Computed values

When Ag$_2$Au$_2$Cu$_7$ (P$\bar{1}$) is calculated with r²SCAN, the smallest copper–copper separation d$_{min}$ is 2.45 Å, the nearest-neighbour Cu–Au distance is 2.57 Å and the nearest-neighbour Cu–Ag distance is 2.62 Å.
We ran r2SCAN+U on Sr7CaCo2Fe6O24 (Amm2) and found that its avg. Bader vol. (Sr) is 14.9 Å^3, its avg. Bader vol. (Ca) is 11.9 Å^3, its avg. Bader vol. (Co) is 6.8 Å^3, its avg. Bader vol. (Fe) is 6.6 Å^3 and its avg. Bader vol. (O) is 11.7 Å^3.
We ran r2SCAN+U on monoclinic bismuth manganite (C2/c) (at 300 K) and found that its wavenumber below which modes carry 50% of the heat in a polycrystal with 100 nm grains is 59 cm^-1 and its wavenumber below which modes carry 90% of the heat in a polycrystal with 100 nm grains is 262 cm^-1.
When Ho$_2$O$_3$ (holmium oxide) (Ia$\bar{3}$) (at 300 K) is calculated with r²SCAN, the lattice thermal conductivity is 13 W/(m·K), the isotopically pure lattice thermal conductivity is 14 W/(m·K), the lattice thermal conductivity of a polycrystal with 100 nm grains is 6.2 W/(m·K), the lattice heat diffusivity is 5.8 mm²/s, the constant-volume volumetric heat capacity ρc_v is 2.31 MJ/(m³ K) and the heat-capacity-weighted mean anharmonic linewidth relative to frequency (%) is 1.3.
When an I4/m Ti$_4$O$_5$(001)/Pm$\bar{3}$m cesium lead fluoride (100) stack is calculated with r2SCAN+rVV10 (remark: this method failed a lab check: work of separation), the interfacial work of separation is 1.21 J m⁻².
When BaLa$_2$OSeSn (P4/nmm) is calculated with r2SCAN+rVV10, the shear modulus μ is 29 GPa and the E is 73 GPa.
When gamma-CuTi (+3% biaxial strain in the (110) plane) is calculated with r2SCAN-L, the mean density of states in a window of roughly ±0.2 eV centred on E$_F$ is 0.628 states/eV per atom, the Fermi velocity averaged over the Fermi surface is 3.717 10⁵ m/s, the elastic strain energy is 18.60 meV/atom and the average of the two in-plane principal stresses (tension taken as positive) is 6.826 GPa.
When BaGa$_2$GeSe$_6$ (BGGSe) (P1) is calculated with r2SCAN+rVV10, the conduction-band density-of-states effective mass is 2.9 m₀, the N$_c$ at room temperature is 1.2e+20 cm⁻³, the energy distance from the lowest conduction band to the next is 0.49 eV, the hole effective mass m$_h$* is 1.1 m₀, the DOS effective mass m*$_{DOS}$ (holes) is 2.7 m₀ and the VB effective density of states at room temperature is 1.1e+20 cm⁻³.
We ran HSE06+SOC on holes in ordered CaHf$_{0.5}$Zr$_{0.5}$O$_3$ (P2$_1$/c) and found that its 300 K Seebeck coefficient when doped to 1e+18 carriers per cubic centimeter is 596 μV/K, its 300 K Seebeck coefficient when doped to 1e+19 carriers per cubic centimeter is 400 μV/K, its 300 K Seebeck coefficient when doped to 1e+20 carriers per cubic centimeter is 220 μV/K and its 300 K Seebeck coefficient when doped to 1e+21 carriers per cubic centimeter is 97 μV/K.
We ran HSE06 on K3Co2F7 (C2) and found that its theoretical direct gap E$_g$^dir is 5.10 eV.
When hafnium oxide (111) (baddeleyite type) covered by iron(110) is calculated with r2SCAN+rVV10 with HSE06 band edges, the E$_c$ − E$_F$ at the interface is 1.61 eV.
We ran r²SCAN on Sc2NiAg (P4/mmm) and found that its nearest-neighbour Sc–Ag distance is 2.85 Å and its nearest-neighbour Sc–Ni distance is 2.85 Å.
We ran AM05 on Heusler MnCo2Si (Fm-3m) and found that its min. optical phonon freq. at Γ (imag. as negative) is 268.4 cm^-1.
When a neutral La vacancy (site 3 of 4) in La9ScSn2 (P4/mmm) (24-atom cell) is calculated with r²SCAN, the mean outward displacement of first-shell atoms from the defect site is -0.173 Å and the greatest distance moved by any host atom is 0.593 Å.
When SrSbVO5 (P-1) is calculated with GLLB-SC, the theoretical energy band gap is 3.37 eV.
We ran r²SCAN on the (100) GdRuSi surface (P4/nmm) (4.2 Å film) and found that its mean density of states in a window of roughly ±0.2 eV centred on E$_F$ is 0.906 states/eV per atom, its spin polarization near E$_F$ is 6.56 % and its maximum atom-resolved spin moment is 6.899 Bohr magnetons.